* PdInTe (palladium indium telluride) [F-43m]: r2SCAN D(E_F) 0.45 per eV per atom
* hexagonal Re(10-10) on top of monoclinic CuNbO3(021): r2SCAN+rVV10 (remark: this method failed a lab check: work of separation) work of separation per unit area 1.97 J/m^2
* Ba5Ti4TaO15 (barium titanium tantalum oxide) [Cmmm]: r2SCAN+U magnetic moment per atom 0.04 μB per atom
* Ga7NAs6 [R3]: PET-OMat-S (machine-learned potential) isotropic shear modulus μ (Hill approximation) 43.25 GPa, modulus of elasticity (Hill average) 106.7 GPa, elastic tensor component C11 130.9 GPa, elastic tensor component C12 36.98 GPa, elastic tensor component C13 29.96 GPa, elastic tensor component C33 144.2 GPa
* Sr-Pd-Ga-Sn compound SrPd4GaSn2 [R-3m]: r2SCAN calculated electronic band gap E_g with SOC included 0.00 eV
* ordered Sn0.75Ge0.25Se [Pm], uniaxial strain ∥ [010]: -2.25%, transverse dimensions constant: r2SCAN+rVV10 lowest optical-branch frequency at the BZ center (negative for an imaginary mode) 34.21 1/cm
* CdIBr [Pmmn]: rev-vdW-DF2 cell volume per atom 36.8 Å^3/atom
* TaI4 (tantalum iodide) [C2/m]: HSE06+D3 formation energy per atom -0.49 eV per atom
* Na2GeN2 [I4/mmm], (100) biaxial strain, ε_∥ = +1.5%, ε_⊥ = 0: PBEsol lowest optical-branch frequency at the BZ center (negative for an imaginary mode) 98.39 1/cm
* C22H28N2O4 [P-1]: r2SCAN+rVV10 mean Bader effective charge Q_B of C 0.23 e, mean Bader effective charge Q_B of H 0.08 e, mean Bader effective charge Q_B of O -1.18 e, mean Bader effective charge Q_B of N -1.29 e
* SrBi2ScO6 (strontium bismuth scandium oxide) [R3]: r2SCAN 2p orbital population per O atom (occupied states) 5.0, mean energy of the filled oxygen 2p states measured from the Fermi level -3.01 eV
* amorphous aluminum barium hafnium lanthanum oxynitride (Al0.5Ba0.24Hf0.18La0.08O1.033N0.291): r2SCAN+rVV10 (remark: a learned potential made the glass) harmonic c_V at 100 K 0.167 J/g·K, harmonic c_V at 150 K 0.242 J/g·K, harmonic c_V at 200 K 0.302 J/g·K, harmonic c_V at 250 K 0.349 J/g·K, harmonic c_V at 300 K 0.385 J/g·K, harmonic c_V at 400 K 0.433 J/g·K
* Ca3Cu2Ni2As4 (calcium copper nickel arsenide) [P-3m1], neutral Cu monovacancy, 33-atom host supercell, chemical potentials taken from the elemental phases: HSE06 (remark: doubtful: it includes the strain energy of another functional's geometry) formation energy 0.78 eV
* C5H5NICl [P-1]: r2SCAN+rVV10 shear modulus of elasticity 3.6 GPa, E-modulus 9.8 GPa, transverse contraction ratio 0.35, volumetric mass density 2.24 g cm⁻³, incompressibility K 10.3 GPa, universal anisotropy 9.8
* Cd2B2O5 [P-1], O self-interstitial: DD-RSH-CAM E(0/1+) - E_VBM 2.27 eV, E_CBM - E(0/1+) 4.00 eV, E(2−/0) - E_VBM 3.51 eV, E_CBM - E(2−/0) 2.75 eV
* ordered Ta0.5Nb0.5WC [P3m1]: MACE-MPA-0 (machine-learned potential) (remark: without LO-TO splitting) highest-frequency Γ mode without LO–TO splitting 489 1/cm
* Na3AcSb2Se6 [C2/m]: r2SCAN+rVV10 conduction-band effective mass 0.72 m0
* SrCa2MgAu4 [R-3m]: r2SCAN magnitude of the Ca quadrupole coupling constant 2.40 MHz, max. NQR freq. (Ca) 0.515 MHz, principal component of the electric field gradient at the magnesium site -0.59 ×10²¹ V/m², (V_xx − V_yy)/V_zz at the Mg site 0.00, magnitude of the Mg quadrupole coupling constant 2.84 MHz, max. NQR freq. (Mg) 0.853 MHz
* Eu2CuGe4O12 [P-1]: r2SCAN formation energy per atom -2.08 eV per atom
* Sr4MnP4 (strontium manganese phosphide) [P42/nmc]: HSE06 calculated single-spin-channel band gap 2.07 eV
* NiIn5 [I4/mcm], +1.5% biaxial strain in the (001) plane, other dimensions held: N12 electronic DOS in a window of about ±0.4 eV centered on the Fermi energy 0.384 states/eV per atom
* Rb2SrThS4 (rubidium strontium thorium sulfide) [P2/m], S-site F, Wyckoff 2m, x = 0.26, y = 0, z = 0.7, optimal growth conditions for forming this defect: r2SCAN+rVV10 with HSE06 band edges (remark: further charges may be stable) formation energy E_f of the defect with charge +1 for a Fermi level at the top of the valence band -2.23 eV, formation energy E_f of the defect with charge 0 for a Fermi level at the top of the valence band 0.63 eV
* Ca-Mg-Ni-In compound CaMgNi2In4 [Amm2]: r2SCAN plasma frequency ω_p 4.70 eV, rms electron group velocity at E_F 6.51 ×10⁵ m/s, interconnect figure of merit ρλ 15.3 ×10⁻¹⁶ Ω m², ω_p,min 4.04 eV, ω_p,max 5.21 eV, electrical resistivity times electron mean free path (ρ·λ) for transport along the best axis 12.6 ×10⁻¹⁶ Ω m²
* HfSi2GeO8 [Cmm2]: PBEsol m_h* (harmonic average over directions) 1.706 m0, isotropic shear modulus μ (Hill approximation) 143.9 GPa, modulus of elasticity (Hill average) 361.6 GPa, Voigt-Reuss-Hill Poisson ratio ν_VRH 0.257, polycrystalline longitudinal sound velocity 8.269 km/s